{"compound": "Ba2Sr2Sb3", "space_group": "#12", "method": "r2SCAN+rVV10 shifted to the HSE06 gap", "refractive index at 589 nm (at 18° from a)": 3.61, "refractive index at 589 nm (along b)": 3.54, "refractive index at 589 nm (at 53° from c)": 3.68}
{"compound": "C6H8Mn3O10P2", "space_group": "#14", "method": "r2SCAN+rVV10 shifted to the HSE06 gap", "refractive index at 589 nm (along c)": 1.55, "refractive index at 589 nm (perpendicular to the bc plane)": 1.60, "refractive index at 589 nm (along b)": 1.64}
{"compound": "MnCr2S4", "space_group": "C2/m", "method": "r2SCAN shifted to the HSE06 gap", "refractive index at 589 nm (at 45° from c)": 3.32, "refractive index at 589 nm (at 17° from a)": 3.55, "refractive index at 589 nm (along b)": 3.70}
{"compound": "TlBr2F", "space_group": "C2/m", "method": "r2SCAN+rVV10 shifted to the HSE06 gap", "refractive index at 589 nm (along b)": 2.01, "refractive index at 589 nm (at 52° from a)": 2.13, "refractive index at 589 nm (at 34° from c)": 2.25}
{"compound": "C11H12CuMoN2O9P2", "space_group": "#2", "method": "r2SCAN+rVV10 shifted to the HSE06 gap", "refractive index at 589 nm (at 28° from a)": 1.71, "refractive index at 589 nm (at 17° from c)": 1.91, "refractive index at 589 nm (at 27° from b)": 2.00}
{"compound": "Na4ZnU3N8", "space_group": "#166", "method": "r2SCAN shifted to the HSE06 gap", "refractive index at 589 nm (across c)": 2.95, "refractive index at 589 nm (along c)": 2.29}
{"compound": "C4H6DyFO6", "space_group": "#12", "method": "r2SCAN+rVV10 shifted to the HSE06 gap", "refractive index at 589 nm (at 54° from c)": 1.52, "refractive index at 589 nm (at 24° from a)": 1.68, "refractive index at 589 nm (along b)": 1.68}
{"compound": "Ce(SO4)(OH)", "space_group": "#14", "method": "r2SCAN+U shifted to the HSE06 gap", "refractive index at 589 nm (at 24° from c)": 1.69, "refractive index at 589 nm (at 45° from a)": 1.70, "refractive index at 589 nm (along b)": 1.70}
{"compound": "YBi3S6", "space_group": "P21/m", "method": "r2SCAN+rVV10 shifted to the HSE06 gap", "refractive index at 589 nm (nearly perpendicular to the ab plane)": 3.56, "refractive index at 589 nm (along b)": 3.57, "refractive index at 589 nm (at 8° from a)": 3.66}
{"compound": "Cs2PdH2", "space_group": "#139", "method": "r2SCAN+rVV10 shifted to the HSE06 gap", "refractive index at 589 nm (across c)": 3.13, "refractive index at 589 nm (along c)": 2.14}
{"compound": "MgNi2AsO6", "space_group": "#1", "method": "r2SCAN+U shifted to the HSE06 gap", "refractive index at 589 nm (at 54° from b)": 2.13, "refractive index at 589 nm (at 11° from c)": 2.67, "refractive index at 589 nm (at 14° from a)": 3.01}
{"compound": "YSeBr", "space_group": "Pmmn", "method": "r2SCAN+rVV10 shifted to the HSE06 gap", "refractive index at 589 nm (along a)": 2.31, "refractive index at 589 nm (along b)": 2.44, "refractive index at 589 nm (along c)": 2.20}
{"compound": "TlGe2VBr8", "space_group": "#147", "method": "r2SCAN+U+rVV10 shifted to the HSE06 gap", "refractive index at 589 nm (across c)": 2.46, "refractive index at 589 nm (along c)": 2.36}
{"compound": "BiAmO3", "space_group": "#12", "method": "r2SCAN shifted to the HSE06 gap", "refractive index at 589 nm (nearly perpendicular to the ab plane)": 2.38, "refractive index at 589 nm (at 5° from a)": 2.54, "refractive index at 589 nm (along b)": 2.55}
{"compound": "Pr2ZrSe5", "space_group": "#62", "method": "r2SCAN shifted to the HSE06 gap", "refractive index at 589 nm (along a)": 3.47, "refractive index at 589 nm (along b)": 3.67, "refractive index at 589 nm (along c)": 3.44}
{"compound": "SnSe2 (stannic selenide)", "space_group": "#60", "method": "GGA-PBEsol", "remark": "doubtful", "refractive index at 589 nm": 3.559, "extinction coefficient at 589 nm": 2.127, "experiment": "SnSe2 (P-3m1): refractive index = 2.88 (along c)"}